Simulation summary

Task: estimate the r²SCAN+rVV10 result for P63/mmc Ti(0001) on F-43m AlSb(111)A, fit 2.
Answer: shortest distance across the interface 2.67 Å

Q: What does r²SCAN+rVV10 give for ScPt$_{3}$ (111) grown on hexagonal MoTe$_{2}$ (0001)?
A: The shortest distance across the interface is 2.72 Å and the interface dipole Δ is 0.64 eV.